[r2SCAN] MgLa3N (Pm-3m, cubic): unit cell volume (Z = 1) = 139.1 Å³
[PBEsol] NbVO4 (P-421m, tetragonal): volume of the unit cell = 129.0 Å³, number of atoms in the cell = 12